Computed values

At the r²SCAN+rVV10 with HSE06 band edges level, the Cu2MgSiS4 (010)/CaZnF4 (101) interface shows a valence offset (film less substrate) of 3.92 eV and a conduction offset (film less substrate) of -0.80 eV. At the r²SCAN+rVV10 with HSE06 band edges level, the BaF2 (111)/Cs2PtCl6 (111) interface shows a valence offset (film less substrate) of -1.51 eV and a conduction offset (film less substrate) of 4.17 eV. According to r²SCAN+rVV10 with HSE06 band edges, Pm-3m TlBr(110) on P-3m1 La2O3(0001) has a valence offset (film less substrate) of 0.74 eV and a conduction offset (film less substrate) of -2.69 eV. At the r²SCAN+rVV10 with HSE06 band edges level, the SiO2 (110) [I-42d]/CaCN2 (01-12) interface shows a valence offset (film less substrate) of -2.94 eV and a conduction offset (film less substrate) of 0.0369 eV. According to r²SCAN+rVV10 with HSE06 band edges, the TaVO5 (010)/ZrSiO4 (100) interface has a valence offset (film less substrate) of -0.37 eV and a conduction offset (film less substrate) of -3.36 eV. According to r²SCAN+rVV10 with HSE06 band edges, the InGaAs2 (100) [zincblende (110)]/trigonal SiO2 (01-11) interface has a valence offset (film less substrate) of 3.78 eV and a conduction offset (film less substrate) of -3.53 eV. According to r²SCAN+rVV10 with HSE06 band edges, the B (11-20)/Ca4P2O (101) interface has a valence offset (film less substrate) of 1.23 eV and a conduction offset (film less substrate) of 1.25 eV. According to r²SCAN+rVV10 with HSE06 band edges, the CsAuCl3 (112)/CaPtO3 (110) interface has a valence offset (film less substrate) of 0.238 eV and a conduction offset (film less substrate) of -2.03 eV. At the r²SCAN+rVV10 with HSE06 band edges level, the LuPO4 (100)/InAs (110) interface shows a valence offset (film less substrate) of -3.78 eV and a conduction offset (film less substrate) of 4.22 eV. According to r²SCAN+rVV10, the AlGaAs2 (112) [zincblende (110)]/InGaP2 (100) [zincblende (110)] interface, lattice match 4 (remark: not checked against measurements) has a valence offset (film less substrate) of 0.07 eV and a conduction offset (film less substrate) of 0.06 eV. At the r²SCAN+rVV10 with HSE06 band edges level, the hexagonal ZnS (10-10) [4H polytype]/KTaO3 (100) interface shows a valence offset (film less substrate) of 0.59 eV and a conduction offset (film less substrate) of 0.60 eV. According to r²SCAN+rVV10 with HSE06 band edges, the Ca4Bi2O (001)/SrIn2O4 (001) interface has a valence offset (film less substrate) of 4.21 eV and a conduction offset (film less substrate) of 1.64 eV.